Computed values

r2SCAN run on LiCa3OsO6 (R-3c) finished: total magnetic moment = 0.00 μB/formula unit
HSEsol run on Na2AgAs (Cmcm) finished: net moment = 0.00 μB/formula unit
r2SCAN run on orthorhombic Zr2CoPt (Amm2) finished: magnetic moment = 0.00 μB per formula unit
optB88-vdW run on rhombohedral Zr2FeNi3 (R-3m) finished: net magnetic moment = 1.05 μB per formula unit
r2SCAN run on tetragonal Ni2BeH (I-4m2) finished: total spin moment per formula unit = 0.00 μB
r2SCAN run on tetragonal Cu3CrS4 (I-42m) finished: magnetic moment per formula unit = 1.00 μB
r²SCAN+rVV10 run on monoclinic Tl2ZnI4 (P21/m) finished: magnetic moment per formula unit = 0.00 μB
r2SCAN run on rhombohedral Y6Ta5C11 (R-3m) (remark: the magnetic order is undecided) finished: net moment per formula unit = 0.00 μB
r2SCAN run on CsNaCu6S4 (P-1) finished: magnetic moment per formula unit = 0.00 μB
r2SCAN run on double perovskite MgNd2TiO6 (remark: other calculations of this phase find no net moment) finished: magnetic moment = 6.0 μB/formula unit
PBE run on tetragonal Sr2FeRuO6 (I4/m) finished: total spin moment = 0.00 μB per formula unit
HSEsol run on monoclinic Y7Sc4AlN12 (Cm) finished: net magnetic moment = 0.00 μB per formula unit
revTPSS run on tetragonal Li2MnCoAs2 (P-4m2) (remark: doubtful; another spin order may be lower) finished: total spin moment per formula unit = 1.93 μB
r2SCAN run on tetragonal CoPdAl2 (P4/mmm) finished: net moment per formula unit = 0.86 μB
r²SCAN+rVV10 run on rhombohedral platinum disulfide (R-3m) finished: total spin moment per formula unit = 0.00 μB
optB86b-vdW run on trigonal Ca3FeNb2O9 (P-3m1) (remark: another spin order may be lower) finished: magnetic moment per formula unit = 1.95 μB
r²SCAN0 run on monoclinic LiCaFeO3 (C2) finished: total magnetic moment = 0.00 μB/formula unit
PBEsol run on orthorhombic sodium orthoborate (Imm2) finished: total magnetic moment = 0.00 μB per formula unit
r²SCAN+rVV10 run on tetragonal KLa5Se8 (I-4) finished: magnetic moment per formula unit = 0.00 μB
r2SCAN run on hexagonal Rh3PbGe2 (P6/mmm) finished: magnetic moment = 0.00 μB per formula unit
AM05 run on tetragonal HfVO4 (I-4m2) (remark: another spin order may be lower) finished: total spin moment = 0.99 μB/formula unit
r2SCAN run on CaGdAlO4 (I4mm) finished: magnetic moment per formula unit = 0.00 μB
HSEsol run on monoclinic Ni3PtPd3Al (C2/c) (remark: doubtful; another spin order may be lower) finished: total magnetic moment = 3.21 μB/formula unit
r2SCAN run on orthorhombic Nb3CrB7 (Cmcm) finished: magnetic moment per formula unit = 1.07 μB